Ba₂AgAl₃Ge₄ in P4̄m2, no. 115 by DFT (r2SCAN) => CIE L* 77, CIE 1976 a* coordinate 0.00, yellowness (b*) -1, CIELAB chroma C* 1
Ta₂Ir₂GaSb in I4̄2d, no. 122 by DFT (r2SCAN) => number of 5d electrons per tantalum atom in filled states 3.8, centroid of the occupied Ta 5d PDOS (E_VBM = 0) -2.34 eV, number of 5d electrons per iridium atom in filled states 7.9, centroid of the occupied Ir 5d PDOS (E_VBM = 0) -3.26 eV, number of 4s electrons per gallium atom in filled states 1.2, centroid of the occupied Ga 4s PDOS (E_VBM = 0) -6.56 eV
Fe₂CrGa in F4̄3m, no. 216 by DFT (r2SCAN) => average Fe Bader charge -0.09 e, average Cr Bader charge 0.51 e, average Ga Bader charge -0.33 e
LaAg₅F₈ in I4̄m2, no. 119 by hybrid DFT (HSE06) => minimum optical phonon frequency ω_min at the Γ point (imaginary modes negative) 10.93 cm^-1
P63/mmc RhTe(10-10) on R-3m Ti5Al2C3(0001) by r2SCAN+rVV10 => interface separation energy 3.38 J m-2, smallest cross-interface atomic separation 2.42 Å, contact potential V_c -0.03 eV
Eu₂O₂S in P3̄m1, no. 164 by DFT (r2SCAN) => volume 17.6 Å³ per atom
zinc thiogallate in P4̄2m, no. 111, antisite Zn on the Ga sublattice by r2SCAN with HSE06 band edges (remark: further charges may be stable) => emission FWHM at 300 K for electron capture in charge state 0 0.37 eV
YSc₃Mg₄ in P4/mmm, no. 123 by DFT (r2SCAN) => relative change in magnetic moment per unit volumetric strain, (dM/M)/(dV/V) 1.48, incompressibility K 49.4 GPa
non-crystalline Ta-B (32 at.% B, balance Ta) by DFT (r2SCAN) (remark: a learned potential made the glass) => c_v (harmonic, 500 K) 0.184 J/(g K), c_v (harmonic, 600 K) 0.187 J/(g K)
La₂Cu₂O₂TeS in P4mm, no. 99, F replacing S by r2SCAN with HSE06 band edges => (1+/1-) level relative to the valence band maximum 1.11 eV, (1+/1-) level's depth below the conduction band minimum 1.19 eV
BaMg₆Bi₄ in I4/mmm, no. 139 by r2SCAN+rVV10 => small-sphere absorption in water over the 400–700 nm range 12 μm²/μm³, small-sphere absorption in water over the 700–1350 nm range 3.5 μm²/μm³
TiCoAl in P6̄2m, no. 189 by DFT (r2SCAN) => K_0 149 GPa
rhombohedral perovskite-type LaAlO₃(112̄0)–Rh(111) interface by r2SCAN+rVV10 (remark: this method failed a lab check: a work of adhesion's change between two substrates) => work of interfacial separation per unit area 1.44 J m-2, work of adhesion W_ad (at most 2γ_metal) 1.44 J m-2, Young's contact angle 117 deg
PuCdBiSb in Pmmm, no. 47 by r2SCAN+rVV10 => magnetization M 0.00 μB per atom
NaCu4S4 in P-3m1 by DFT (r2SCAN) => ε′(633 nm) 4.6, imaginary part of the dielectric function at 633 nm 0.69
ordered CdSe₀.₅S₀.₅ in Pmc2₁, no. 26 by DFT (r2SCAN) => crystallographic density D_x 5.15 g/cm3, ΔE vs. competing phases 4 meV/atom, cohesive energy (E_coh) 2.69 eV per atom
Mg₅ZnO₆ in P4/mmm, no. 123, at 4.5 gigapascals by DFT-PBEsol => minimum optical phonon frequency ω_min at the Γ point (imaginary modes negative) 120.8 cm^-1, orientation-averaged phonon thermal conductivity at 300 K 26.09 W m-1 K-1, lattice thermal conductivity κ_⊥ (normal to c) at 300 K 30.56 W m-1 K-1, lattice thermal conductivity in the c direction at 300 K 17.15 W m-1 K-1, average κ_L at 300 K (isotopically pure) 27.76 W m-1 K-1
Ag₂CdSnSe₃S in Cm, no. 8 by r2SCAN+SOC (remark: The undoped crystal's own electrons and holes change the coefficient by 10 μV/K or more up to 10¹⁹ per cm³ at 600 K and up to 10²⁰ at 900 K, and the second set's often at heavier doping and lower temperature too. Those values, of which some even have their sign reversed, hang on the gap, and on giving electrons and holes the same relaxation time. r2SCAN usually makes a gap too narrow. HSE06 gives these bands a gap of 0.81 eV) => S (undoped, τ ∝ 1/DOS, 300 K) -410 μV/K, S (undoped, τ ∝ 1/DOS, 600 K) -192 μV/K, S (undoped, τ ∝ 1/DOS, 900 K) -124 μV/K
garnet-type Sr₃Cr₂Ge₃O₁₂ by r2SCAN+U => average on-site IFC (Sr) 165 N/m, average on-site IFC (Cr) 314 N/m, average on-site IFC (Ge) 537 N/m, average on-site IFC (O) 232 N/m
SrBiSe₂F in P4/nmm, no. 129 by PET-MAD-S 1.6+D3(BJ) (machine-learned potential) (remark: doubtful: the cell is unstable against strain in DFT) => shear modulus (VRH average) 18.63 GPa, Hill-averaged Young's modulus 49.76 GPa, elastic tensor component C11 95.04 GPa, elastic tensor component C12 45.88 GPa, elastic tensor component C13 34.65 GPa, elastic tensor component C33 55.67 GPa
amorphous Al65La25Sr10 oxide by r2SCAN+rVV10 (remark: a learned potential made the glass) => high-frequency relative permittivity (ε_∞) 3.17, static relative permittivity 12.9
erbium sesquisulfide in P2₁/m, no. 11 by DFT (r2SCAN) => electron DOS effective mass 0.87 m_0, effective density of states for electrons at T = 300 K 2e+19 cm⁻³, ΔE to next CB 0.59 eV, hole effective mass 0.77 m_0, hole density-of-states effective mass 1.2 m_0, hole effective density of states (Nv) at 300 K 3.4e+19 cm⁻³
Na₂ZnTiSe₄ in I4̄2m, no. 121 by r2SCAN+rVV10 => crystallographic density D_x 4.35 g/cm3, ΔE vs. competing phases 80 meV/atom, cohesive energy (E_coh) 3.60 eV per atom
NbW4Cr5 in P4/mmm by DFT (r2SCAN) => crystallographic density D_x 13.06 g/cm3, mean nearest-neighbour distance 2.608 Å, unit cell dimension a 3.022 Å, c lattice constant 15.15 Å, average distance from the Cr site to its 8 nearest neighbors 2.620 Å